Calculated properties

monoclinic Sr4SnO5 [P21/c] was studied in r2SCAN, where its conventional cell volume (Z = 8) equals 1379 Å³.
Within rVV10, rhombohedral SnTe2 [R-3m] is found to have a unit cell volume (hexagonal axes) of 596.2 Å³, a number of formula units Z of 6 and a volume per atom of 33.12 Å³.
CuZnFe4O8 [Cm] was studied in r²SCAN+U, where its unit cell volume equals 300.4 Å³ and its number of formula units Z equals 2.
Within HSE06, monoclinic RbK3N4F2 [Cm] is found to have a unit cell volume of 394.7 Å³ and a number of atoms in the cell of 20.